When an inverse spinel magnesium orthostannate(110) slab (space group Imma) is calculated with r2SCAN+rVV10, the surface energy per unit area is 1.5 J m-2.

When hexagonal Fe2CaBa3O9 (space group P63/mmc) is calculated with hybrid DFT (HSE06), the calculated Eg^dir is 2.88 eV.

When hole transport in tetragonal strontium gallium tantalate (space group I4/m) is calculated with r2SCAN + spin-orbit coupling, the thermopower S with 1e+18 carriers/cm³ at 600 K is 800 μV K⁻¹, the thermopower S with 1e+19 carriers/cm³ at 600 K is 602 μV K⁻¹, the thermopower S with 1e+20 carriers/cm³ at 600 K is 404 μV K⁻¹ and the thermopower S with 1e+21 carriers/cm³ at 600 K is 210 μV K⁻¹.

When amorphous Si68Al32 oxynitride with 49% N is calculated with DFT (r2SCAN) (remark: a learned potential made the glass), the ε(0) is 7.872.

We ran r2SCAN+U on argentojarosite (AgFe3S2O14H6) and found that its energy above the convex hull is 0.0 meV/atom and its volumetric mass density is 3.67 g cm⁻³. Measurements on it find a density of 3.62 g/cm³ (argentojarosite).

When tetragonal GaInCu2Te4 (space group I-42m) is calculated with r2SCAN+rVV10, the root-mean-square displacement of Cu along one axis at 0 K is 0.052 Å, the root-mean-square displacement of In along one axis at 0 K is 0.042 Å, the root-mean-square displacement of Ga along one axis at 0 K is 0.045 Å and the root-mean-square displacement of Te along one axis at 0 K is 0.039 Å.

When monoclinic SiGe (space group C2/m) (under an applied pressure of 2 GPa) is calculated with DFT (r2SCAN), the minimum optical phonon frequency ω_min at the Γ point (imaginary modes negative) is 79.40 cm⁻¹.

We ran DFT (r2SCAN) on orthorhombic Zn4CuRhLa2 (space group Amm2) and found that its ε2 at 0.5 eV excluding the intraband (Drude) term is 57, its ε2 at 0.75 eV excluding the intraband (Drude) term is 38, its ε2 at 1 eV excluding the intraband (Drude) term is 32, its ε2 at 1.25 eV excluding the intraband (Drude) term is 29, its ε2 at 1.5 eV excluding the intraband (Drude) term is 24 and its ε2 at 2 eV excluding the intraband (Drude) term is 21.

We ran DFT (r2SCAN) on orthorhombic BiPd6Ba2P (space group Pmmn) and found that its density of states at the Fermi level is 0.45 per eV per atom.

We ran hybrid DFT (HSE06) on a monoclinic CaSiP2O8(112) slab (space group C2/m) (O termination above O and P, from the bulk band edges) and found that its surface ionization potential is 9.7 eV.

We ran DFT (r2SCAN) on tetragonal Ga3Pt4TaCa2 (space group P-4m2) and found that its cell volume per atom is 19 Å3/atom.

We ran r2SCAN with HSE06 band edges on the V_O defect in orthorhombic Ga2GeO5 (space group Pnnm) (Wyckoff site 4g, x = 0.07, y = 0.14, z = 0) (remark: further charges may be stable; The perfect crystal gains by a distortion that a defect or a carrier set off in another calculation, so it is probably unstable at 0 K, and these numbers are for the undistorted form) and found that its (2+/0) transition level above the valence band is 3.26 eV and its (2+/0) transition level below the conduction band is 1.22 eV.

When the C_i defect in amorphous Al0.25Hf0.125O0.625 is calculated with hybrid DFT (HSE06) (remark: this method missed its lab check; a learned potential made the glass; only 2 of 6 sites gave a value), the 1σ site-to-site variation in the vertical trap level above EV, charge state change 0 to -1 is 0.38 eV.

We ran hybrid DFT (HSE06) on tetragonal Zn3LiPd2Y6 (space group I4mm) and found that its cell volume per atom is 23 Å3/atom.

We ran DFT (r2SCAN) on a triclinic Nb2Ba2O7(001) slab (space group P-1) and found that its surface energy per unit area is 0.4 J m-2.

We ran DFT (r2SCAN) on tetragonal AuCu3Sr2As4 (space group P-4m2) and found that its volumetric mass density is 7.37 g cm⁻³.

When tetragonal CuCaGeSi2 (space group I4mm) is calculated with vdW-DF3-opt2, the calculated band gap is 0.0 eV.

We ran DFT (r2SCAN) on orthorhombic Ag4LaCa (space group Imm2) and found that its K0 is 60 GPa.

We ran r2SCAN+rVV10 on amorphous BaO-doped SiO2 (9 mol% BaO) (remark: a learned potential made the glass) and found that its mean Z*_Ba is 2.56 e, its mean Z*_O is -1.64 e and its mean Z*_Si is 3.20 e.

When the Mn_Hf defect in orthorhombic calcium hafnium sulfide (space group Pnma) is calculated with r2SCAN with HSE06 band edges (remark: further charges may be stable), the number of unpaired spins in charge state 0 is 3, the number of unpaired spins in charge state -1 is 4 and the number of unpaired spins in charge state -2 is 5.

We ran r2SCAN+U on SrThV2O8 (space group P21/c) and found that its volumetric mass density is 5.72 g cm⁻³ and its E_compound − E_competing phases is 9 meV/atom.

We ran r2SCAN with HSE06 band edges on the As_W defect in orthorhombic NaW2O9As (space group P212121) (Wyckoff position 4a (0.11, 0.11, 0.65)) (remark: further charges may be stable) and found that its E_ZPL (hole capture, initial charge -1) is 1.72 eV, its reorganisation energy λ for hole capture by a centre of charge -1 is 1.02 eV and its ΔEb (classical, nonradiative hole capture, q = -1) is 0.12 eV.

We ran hybrid DFT (HSE06) on rhombohedral AlZnPSe (space group R3m) and found that its calculated band gap is 2.9 eV.

We ran DFT (r2SCAN) on Y2(CN2)3 (space group C2/m) and found that its E(VB) − E(VB−1) is 0.45 eV.